LiWN2 (P63/mmc) by r²SCAN+rVV10 -> volume of the unit cell 76.16 Å³, number of atoms in the cell 8
cubic mercury(II) fluoride by r²SCAN+D3 -> volume of the unit cell (Z = 4) 169.2 Å³
PbSi₃CGe₃ (Pmm2) by PET-OMat-S (machine-learned potential) -> volume of the unit cell 167.6 Å³, number of atoms in the cell 8
Ga₃V₂As₃ (R32) by DFT-PBEsol -> volume of the unit cell (hexagonal axes, Z = 3) 384.8 Å³
CdZnCl₄ (C2/m) by MACE-MPA-0+D3(BJ) (machine-learned potential) -> volume of the unit cell 555.1 Å³, number of formula units Z 4
Si₃C (Imm2) by DFT-PBEsol -> volume of the unit cell (16 atoms) 235.1 Å³
SrSmAl₈ (C2/m) by DFT-r2SCAN -> volume of the unit cell (Z = 2) 422.4 Å³, volume per atom 21.12 Å³
Sc3YIn2Ga3N9 (P31m) by MACE-MPA-0 (machine-learned potential) -> volume of the unit cell (18 atoms) 207.2 Å³
RhPtAs (F4̄3m) by PET-OMat-S (machine-learned potential) -> volume of the unit cell 198.9 Å³, number of formula units Z 4
NbRh3 (Pm-3m) by PBE+D3 -> volume of the unit cell (4 atoms) 57.20 Å³
Nb3Au (Pm-3n) by BEEF-vdW -> volume of the unit cell (Z = 2) 144.8 Å³
Bi2In4S9 (P21/m) by r²SCAN+rVV10 -> volume of the unit cell (30 atoms) 704.4 Å³
Y₂Mo₃Si₄ (P2₁/c) by DFT-r2SCAN -> volume of the unit cell (Z = 2) 301.9 Å³, volume per atom 16.77 Å³
MgAg₂SiS₄ (I4̄) by BLYP -> volume of the unit cell 376.4 Å³, number of atoms in the cell 16
TiTaMoAl (F-43m) by DFT-PBEsol -> volume of the unit cell 255.8 Å³, number of atoms in the cell 16, volume per atom 15.99 Å³
sphalerite zinc telluride by revPBE+D3 -> volume of the unit cell (8 atoms) 221.9 Å³
CdZrN₂ (P3m1) by DFT-PBEsol -> volume of the unit cell 54.47 Å³, number of formula units Z 1
Cd₂HgZnS₄ (R3m) by PET-OMat-S (machine-learned potential) -> volume of the unit cell (hexagonal axes, 24 atoms) 595.5 Å³
La₈RhPt₂ (C2/m) by DFT-r2SCAN -> volume of the unit cell 719.0 Å³, number of atoms in the cell 22
lithium triniobate (P2₁/c) by B3LYP -> volume of the unit cell 567.8 Å³, number of atoms in the cell 48
BiSb₃Se₂Te₂S₂ (Cm) by PET-OMAD-S+D3(BJ) (machine-learned potential) -> volume of the unit cell 528.6 Å³, number of atoms in the cell 20
TiPd₂Cu₄ (C2/m) by BEEF-vdW -> volume of the unit cell (Z = 2) 193.5 Å³
YTi₃₁C₃₁H (P4mm) by DFT-r2SCAN -> volume of the unit cell (64 atoms) 659.2 Å³
Mg₂Bi₂O₇ (C2/m) by DFT-r2SCAN -> volume of the unit cell 324.5 Å³, number of atoms in the cell 22
Sr2GaIrO6 (C2/m) by DFT-r2SCAN -> volume of the unit cell 238.4 Å³, number of atoms in the cell 20
lutetium oxide iodide (P4/nmm) by optB86b-vdW -> volume of the unit cell (Z = 2) 136.1 Å³, volume per atom 22.68 Å³
zinc-blende SiGe by GFN1-xTB (tight binding) -> volume of the unit cell 185.2 Å³, number of formula units Z 4, volume per atom 23.15 Å³
NaAu₃TiTe₄ (P4̄3m) by SevenNet-l3i5 (machine-learned potential) -> volume of the unit cell 289.0 Å³, number of formula units Z 1, volume per atom 32.11 Å³
Ba2Cu2BiAs (Pmma) by DFT-PBEsol -> volume of the unit cell 326.5 Å³, number of formula units Z 2, volume per atom 27.21 Å³
Fe₇As₁₇ (C2/m) by DFT-r2SCAN -> volume of the unit cell (48 atoms) 781.0 Å³
La₃CuGeS₇ (P6₃) by DFT-HSE06 -> volume of the unit cell (Z = 2) 546.2 Å³, volume per atom 22.76 Å³
Cu₄SnP₁₀ (R3m) by DFT-PBEsol -> volume of the unit cell (hexagonal axes, Z = 3) 791.0 Å³, volume per atom 17.58 Å³